First-principles data

formula, symmetry, case, theory, remark, highest phonon wavenumber at q = 0 (without LO–TO splitting) [1/cm], measured
XeCl2, I4/mmm, -, r2SCAN+D4, without LO-TO splitting, 509, -
ordered GaP0.4Sb0.6, Imm2, -, PET-OMAD-S (machine-learned potential), without LO-TO splitting, 345, -
δ-TiN, -, -, DFT (LDA), without LO-TO splitting, 550, -
Ag(C2H6N2S)(CN), P-1, -, r2SCAN+rVV10, without LO-TO splitting, 3469, -
intermetallic Sc6Zn5Sn, Cmmm, -, DFT-PBEsol, without LO-TO splitting, 254, -
fluorite-type NiSi2, -, under uniaxial strain of +2% in the [110] direction, DFT-r2SCAN, without LO-TO splitting, 351, -
intermetallic Fe3Al, Fm-3m, -, DFT-r2SCAN, has imaginary modes; without LO-TO splitting, 356, -
Eu(SCN)2, C2/c, -, DFT-r2SCAN, without LO-TO splitting, 2074, -
intermetallic TaW5, Cmmm, under uniaxial strain of -2.4% in the [001] direction, DFT-r2SCAN, without LO-TO splitting, 231, -
chalcopyrite AgGaTe2, -, -, r2SCAN+rVV10, without LO-TO splitting, 205, -
manganese nitride Mn6N, P-31m, (0001) plane strained biaxially by -1.6%, DFT-r2SCAN, without LO-TO splitting, 682, -
barium strontium gold oxide Ba4SrAu2O8, I4/mmm, -, DFT-r2SCAN, without LO-TO splitting, 549, -
AmOCl, -, 2D sheet, DFT-PBEsol, without LO-TO splitting, 485, -
CsIn(HPO4)2, P-1, -, DFT-r2SCAN, without LO-TO splitting, 3253, -
Ge, P21/m, -, DFT-PBEsol, without LO-TO splitting, 306, "Ge (diamond, Fd-3m): highest zone-centre phonon 300.7 cm⁻¹ (single crystal, 298 K, Raman scattering)"
magnesium zirconium nitride MgZr3N, Pm-3m, -, N12, without LO-TO splitting, 559, -
ordered Ge0.5Si2.5C, Pmm2, -, DFT-r2SCAN, without LO-TO splitting, 675, -
PbCuAsO4, P-1, -, DFT-r2SCAN, without LO-TO splitting, 821, -